Formula	Symmetry	System	Method	Computed direct gap E$_g$,dir [eV]
HfCdCu$_2$Se$_4$	I-42m	under uniaxial strain of +0.5% in the [001] direction	optB88-vdW	0.996